Calculated properties

According to r2SCAN, Zr5TaRu6 in Immm has a volume-normalised absorption cross-section of a small spherical particle in water over 400–700 nm of 9.7 μm²/μm³ and a volume-normalised absorption cross-section of a small spherical particle in water over 700–1350 nm of 4.9 μm²/μm³.